| Crystal | Symmetry | Theory | Result |
|---|---|---|---|
| RbV2O5 | Cc | r²SCAN | density 3.34 g/cm³; energy above competing phases 39 meV/atom; cohesive energy 5.59 eV/atom |
| PbCs | Pm-3m | GGA-PBE | density 5.61 g/cm³; energy above competing phases 403 meV/atom; cohesive energy 1.69 eV/atom |
| AuNiF6 | R-3 | r2SCAN+U | density 6.12 g/cm³ |
| MoWO4 | P-1 | r²SCAN | density 8.59 g/cm³; energy above competing phases -12 meV/atom; cohesive energy 6.28 eV/atom; states at Fermi level 0.18 per eV per atom |